Calculated properties

Al3W4Zr2C3 (C2/c, No. 15)
functional: DFT-r2SCAN
unit-cell volume: 678.2 Å³
number of atoms in the cell: 48

FeTi (Cmmm, No. 65)
functional: DFT-r2SCAN
remark: doubtful
unit-cell volume: 163.4 Å³
number of atoms in the cell: 12

In2CuAgSe2Te2 (C2, No. 5)
functional: DFT (LDA)
unit-cell volume (Z = 2): 449.6 Å³

C6H4F8N2O6 (P-1)
functional: rVV10
unit-cell volume: 271.9 Å³
number of formula units Z: 1

Hf3GeC2 (R-3m, No. 166)
functional: DFT-r2SCAN
unit-cell volume (hexagonal axes, 36 atoms): 530.3 Å³

Al3MnTiZrHf (P3m1, No. 156)
functional: DFT-PBEsol
unit-cell volume (7 atoms): 115.5 Å³

CdCu2SiTe4 (C2, No. 5)
functional: PET-OMat-S+D3(BJ) (machine-learned potential)
unit-cell volume (16 atoms): 439.0 Å³

HfNbInC (P-3m1)
functional: DFT-r2SCAN
unit-cell volume (Z = 2): 133.4 Å³
volume per atom: 16.67 Å³

Heusler SnCo2Mn
functional: HSEsol
unit-cell volume: 214.8 Å³
number of atoms in the cell: 16

wurtzite-stannite MnCu2SiSe4
functional: DFT-r2SCAN
unit-cell volume: 347.0 Å³
number of formula units Z: 2

zinc tin nitride (ZnSnN2) (R3m, No. 160)
functional: DFT-PBEsol
unit-cell volume (hexagonal axes): 162.4 Å³
number of atoms in the cell: 12

AlTl2H5 (P4/mmm, No. 123)
functional: SCAN
unit-cell volume: 123.5 Å³
number of formula units Z: 1
volume per atom: 15.44 Å³